First-principles data

monoclinic CoNi<sub>8</sub>Cu<sub>2</sub> (C2/m, No. 12) by r2SCAN => net magnetization 0.66 μB per atom